Formula; Symmetry; System; Theory; Sommerfeld constant [mJ/(mol K²)]
TiWSr2O6; C2/m, no. 12; -1.6% [100] uniaxial strain; PBEsol+DMFT; 8.27
YReNi4; F-43m; on the lattice of YMnNi4; PBEsol+DMFT; 44.796